Calculated properties

compound & symmetry & theory & result \\
\hline
Fe$_3$Zn$_4$ & I4/mmm, No. 139 & DFT-r2SCAN & interband contribution to ε$_2$ at 0.5 eV 77; interband contribution to ε$_2$ at 0.75 eV 40; interband contribution to ε$_2$ at 1 eV 29; interband contribution to ε$_2$ at 1.25 eV 23; interband contribution to ε$_2$ at 1.5 eV 19; interband contribution to ε$_2$ at 2 eV 15 \\
Ag$_3$Au$_{12}$Sc & P4/mmm, No. 123 & DFT-r2SCAN & interband contribution to ε$_2$ at 0.5 eV 142; interband contribution to ε$_2$ at 0.75 eV 49; interband contribution to ε$_2$ at 1 eV 36; interband contribution to ε$_2$ at 1.25 eV 24; interband contribution to ε$_2$ at 1.5 eV 17; interband contribution to ε$_2$ at 2 eV 4.8 \\
Sc3PdAl12 & P4/mmm & DFT-r2SCAN & interband contribution to ε$_2$ at 3 eV 19; interband contribution to ε$_2$ at 5 eV 9.2 \\
Ir$_3$Th$_7$ & P6$_3$mc, No. 186 & DFT-r2SCAN & interband contribution to ε$_2$ at 3 eV 12; interband contribution to ε$_2$ at 5 eV 11 \\
Au$_3$In$_2$Sb$_2$ & C2/m, No. 12 & DFT-r2SCAN & interband contribution to ε$_2$ at 0.5 eV 62; interband contribution to ε$_2$ at 0.75 eV 58; interband contribution to ε$_2$ at 1 eV 41; interband contribution to ε$_2$ at 1.25 eV 35; interband contribution to ε$_2$ at 1.5 eV 34; interband contribution to ε$_2$ at 2 eV 25 \\
Ag$_2$AlGaLa$_4$ & R$\bar{3}$m, No. 166 & DFT-r2SCAN & interband contribution to ε$_2$ at 3 eV 9.4; interband contribution to ε$_2$ at 5 eV 7.4 \\
Pd$_3$YZn$_2$ & P6/mmm, No. 191 & DFT-r2SCAN & interband contribution to ε$_2$ at 0.5 eV 84; interband contribution to ε$_2$ at 0.75 eV 35; interband contribution to ε$_2$ at 1 eV 34; interband contribution to ε$_2$ at 1.25 eV 26; interband contribution to ε$_2$ at 1.5 eV 21; interband contribution to ε$_2$ at 2 eV 17 \\
Ag$_8$Al$_4$Sr & I4/mmm, No. 139 & DFT-r2SCAN & interband contribution to ε$_2$ at 0.5 eV 89; interband contribution to ε$_2$ at 0.75 eV 51; interband contribution to ε$_2$ at 1 eV 38; interband contribution to ε$_2$ at 1.25 eV 36; interband contribution to ε$_2$ at 1.5 eV 27; interband contribution to ε$_2$ at 2 eV 16 \\
Cu$_5$Y$_2$Zn$_5$ & Pmmm, No. 47 & DFT-r2SCAN & interband contribution to ε$_2$ at 0.5 eV 110; interband contribution to ε$_2$ at 0.75 eV 59; interband contribution to ε$_2$ at 1 eV 33; interband contribution to ε$_2$ at 1.25 eV 24; interband contribution to ε$_2$ at 1.5 eV 14; interband contribution to ε$_2$ at 2 eV 7.7 \\
Al$_2$La$_3$Mg$_4$ & C2/m, No. 12 & DFT-r2SCAN & interband contribution to ε$_2$ at 0.5 eV 77; interband contribution to ε$_2$ at 0.75 eV 41; interband contribution to ε$_2$ at 1 eV 34; interband contribution to ε$_2$ at 1.25 eV 25; interband contribution to ε$_2$ at 1.5 eV 23; interband contribution to ε$_2$ at 2 eV 22 \\
La6MgIn5 & Cmmm & DFT-r2SCAN & interband contribution to ε$_2$ at 0.5 eV 18; interband contribution to ε$_2$ at 0.75 eV 31; interband contribution to ε$_2$ at 1 eV 47; interband contribution to ε$_2$ at 1.25 eV 42; interband contribution to ε$_2$ at 1.5 eV 30; interband contribution to ε$_2$ at 2 eV 21 \\
AgAl$_4$PtY$_2$ & Amm2, No. 38 & DFT-r2SCAN & interband contribution to ε$_2$ at 3 eV 13; interband contribution to ε$_2$ at 5 eV 8.5 \\
Ag$_2$Ga$_3$ & Fdd2, No. 43 & DFT-r2SCAN & interband contribution to ε$_2$ at 3 eV 10; interband contribution to ε$_2$ at 5 eV 2.9 \\
tetragonal BaGd$_2$Mn$_2$O$_7$ & P4$_2$/mnm, No. 136 & r²SCAN+U & interband contribution to ε$_2$ at 3 eV 1.1; interband contribution to ε$_2$ at 5 eV 2.1 \\
AgAlZn$_3$ & Cm, No. 8 & DFT-r2SCAN & interband contribution to ε$_2$ at 3 eV 13; interband contribution to ε$_2$ at 5 eV 2.2 \\
Ba$_2$In$_5$Mg$_{12}$ & R$\bar{3}$m, No. 166 & DFT-r2SCAN & interband contribution to ε$_2$ at 3 eV 7.8; interband contribution to ε$_2$ at 5 eV 1.9 \\
Ca$_2$Ge$_4$NbPt$_3$ & P$\bar{4}$m2, No. 115 & DFT-r2SCAN & interband contribution to ε$_2$ at 0.5 eV 61; interband contribution to ε$_2$ at 0.75 eV 38; interband contribution to ε$_2$ at 1 eV 27; interband contribution to ε$_2$ at 1.25 eV 23; interband contribution to ε$_2$ at 1.5 eV 23; interband contribution to ε$_2$ at 2 eV 20 \\
Sc3Ir & Immm & DFT-r2SCAN & interband contribution to ε$_2$ at 0.5 eV 43; interband contribution to ε$_2$ at 0.75 eV 29; interband contribution to ε$_2$ at 1 eV 21; interband contribution to ε$_2$ at 1.25 eV 18; interband contribution to ε$_2$ at 1.5 eV 17; interband contribution to ε$_2$ at 2 eV 16 \\
TbNiGa2 & Cmcm & DFT-r2SCAN & interband contribution to ε$_2$ at 3 eV 12; interband contribution to ε$_2$ at 5 eV 9.1 \\
Ag$_8$Al$_4$Ba & I4/mmm, No. 139 & DFT-r2SCAN & interband contribution to ε$_2$ at 0.5 eV 49; interband contribution to ε$_2$ at 0.75 eV 42; interband contribution to ε$_2$ at 1 eV 34; interband contribution to ε$_2$ at 1.25 eV 33; interband contribution to ε$_2$ at 1.5 eV 25; interband contribution to ε$_2$ at 2 eV 16 \\
La2Pt4Ga3P & P-4m2 & DFT-r2SCAN & interband contribution to ε$_2$ at 0.5 eV 71; interband contribution to ε$_2$ at 0.75 eV 49; interband contribution to ε$_2$ at 1 eV 37; interband contribution to ε$_2$ at 1.25 eV 25; interband contribution to ε$_2$ at 1.5 eV 20; interband contribution to ε$_2$ at 2 eV 11 \\
B$_3$Re$_7$ & P6$_3$mc, No. 186 & DFT-r2SCAN & interband contribution to ε$_2$ at 3 eV 22; interband contribution to ε$_2$ at 5 eV 15 \\
RuRhPdPt & P4mm & DFT-r2SCAN & interband contribution to ε$_2$ at 3 eV 16; interband contribution to ε$_2$ at 5 eV 4.3 \\
Mn$_2$N$_6$Y$_3$ & I4/mmm, No. 139 & DFT-r2SCAN & interband contribution to ε$_2$ at 0.5 eV 11; interband contribution to ε$_2$ at 0.75 eV 6.5; interband contribution to ε$_2$ at 1 eV 5.2; interband contribution to ε$_2$ at 1.25 eV 6.2; interband contribution to ε$_2$ at 1.5 eV 5.8; interband contribution to ε$_2$ at 2 eV 5.6 \\
InLi$_6$Tl$_3$ & P2$_1$/m, No. 11 & DFT-r2SCAN & interband contribution to ε$_2$ at 3 eV 3.6; interband contribution to ε$_2$ at 5 eV 2.8 \\
C$_5$FTi$_6$ & C2/m, No. 12 & DFT-r2SCAN & interband contribution to ε$_2$ at 0.5 eV 32; interband contribution to ε$_2$ at 0.75 eV 21; interband contribution to ε$_2$ at 1 eV 15; interband contribution to ε$_2$ at 1.25 eV 11; interband contribution to ε$_2$ at 1.5 eV 11; interband contribution to ε$_2$ at 2 eV 11 \\
Nb$_{14}$PdRu & Cmmm, No. 65 & DFT-r2SCAN & interband contribution to ε$_2$ at 0.5 eV 146; interband contribution to ε$_2$ at 0.75 eV 81; interband contribution to ε$_2$ at 1 eV 52; interband contribution to ε$_2$ at 1.25 eV 41; interband contribution to ε$_2$ at 1.5 eV 35; interband contribution to ε$_2$ at 2 eV 27 \\
PdAu3Al2 & C2/m & DFT-r2SCAN & interband contribution to ε$_2$ at 0.5 eV 96; interband contribution to ε$_2$ at 0.75 eV 65; interband contribution to ε$_2$ at 1 eV 38; interband contribution to ε$_2$ at 1.25 eV 27; interband contribution to ε$_2$ at 1.5 eV 19; interband contribution to ε$_2$ at 2 eV 13 \\
Pt$_3$Sn$_2$ & Cmcm, No. 63 & DFT-r2SCAN & interband contribution to ε$_2$ at 0.5 eV 38; interband contribution to ε$_2$ at 0.75 eV 22; interband contribution to ε$_2$ at 1 eV 27; interband contribution to ε$_2$ at 1.25 eV 23; interband contribution to ε$_2$ at 1.5 eV 20; interband contribution to ε$_2$ at 2 eV 16 \\
CaGaRh$_2$Si & P4/nmm, No. 129 & DFT-r2SCAN & interband contribution to ε$_2$ at 3 eV 10; interband contribution to ε$_2$ at 5 eV 4.6 \\
InPd$_4$Pt & Cmmm, No. 65 & DFT-r2SCAN & interband contribution to ε$_2$ at 0.5 eV 81; interband contribution to ε$_2$ at 0.75 eV 57; interband contribution to ε$_2$ at 1 eV 49; interband contribution to ε$_2$ at 1.25 eV 40; interband contribution to ε$_2$ at 1.5 eV 31; interband contribution to ε$_2$ at 2 eV 18 \\
AuInPt$_4$ & P2$_1$/m, No. 11 & DFT-r2SCAN & interband contribution to ε$_2$ at 3 eV 11; interband contribution to ε$_2$ at 5 eV 6.2 \\